DFT results

BeGeN2 (Pmc21) by TASK → computed offset of the lowest direct gap above the band gap from the TASK meta-GGA 0.00 eV
Cu$_2$GeTeS$_2$ (#9) by TASK → computed offset of the lowest direct gap above the band gap from the TASK meta-GGA 0.00 eV
Ba$_3$TiO$_5$ (#38) by TASK → computed offset of the lowest direct gap above the band gap from the TASK meta-GGA 0.15 eV
SrAs$_2$O$_6$ (#162) by TASK → computed offset of the lowest direct gap above the band gap from the TASK meta-GGA 0.29 eV